{"formula": "Zn2HfO4", "sg": "#12", "case": "mobile electrons", "xc": "r2SCAN+SOC", "Seebeck coefficient at 300 K (doping 1e+18 per cm³) [μV/K]": -365, "Seebeck coefficient at 300 K (doping 1e+19 per cm³) [μV/K]": -179, "Seebeck coefficient at 300 K (doping 1e+20 per cm³) [μV/K]": -52}
{"formula": "K2Cu2GeS4", "sg": "#13", "case": "mobile electrons", "xc": "HSE06+SOC", "Seebeck coefficient at 300 K (doping 1e+18 per cm³) [μV/K]": -376, "Seebeck coefficient at 300 K (doping 1e+19 per cm³) [μV/K]": -189, "Seebeck coefficient at 300 K (doping 1e+20 per cm³) [μV/K]": -60, "Seebeck coefficient at 300 K (doping 1e+21 per cm³) [μV/K]": -48}